Computed values

When MgIr₂Sn (Fm3̄m, no. 225) is calculated with r2SCAN, the number of 5d electrons per iridium atom in filled states is 8.4, the band center ε_5d − EF of occupied Ir states is -3.42 eV, the number of 5s electrons per tin atom in filled states is 1.3, the band center ε_5s − EF of occupied Sn states is -9.67 eV, the number of 5p electrons per tin atom in filled states is 2.9 and the band center ε_5p − EF of occupied Sn states is -5.35 eV.
When a Ce_Lu center in BaLu₂O₄ (Pnma, no. 62) (4c site (0.07, 0.25, 0.39), most favorable growth conditions for this defect) is calculated with r2SCAN with HSE06 band edges (remark: further charges may be stable), the E_form at the VBM (q = +1) is -3.01 eV, the E_form at the VBM (q = 0) is 0.14 eV and the E_form at the VBM (q = -1) is 5.54 eV.
When ordered Ba₀.₇₅Sr₀.₂₅Po (Cmmm, no. 65) is calculated with r2SCAN with spin–orbit coupling, the spin-splitting energy ΔE (VB) is 0.00 meV, the valence-band spin-splitting strength αv is 0.00 eV Å, the spin splitting of the conduction band is 0.00 meV and the linear spin-splitting coefficient of the conduction band is 0.00 eV Å.
We ran r2SCAN+U shifted to the HSE06 gap on alpha-MnMoO4-type chromium(III) vanadate (C2/m, no. 12) and found that its threshold energy for direct absorption of 1 per micrometer is 3.74 eV, its calculated offset of the absorption onset above the band gap is 0.04 eV, its threshold energy for direct absorption of 10 per micrometer is 4.09 eV, its optical absorption coefficient for vertical transitions at a wavelength of 589 nm is 0.00 per μm and its ideal solar cell efficiency for a 0.5 μm thick absorber with direct absorption only is 0.4 %.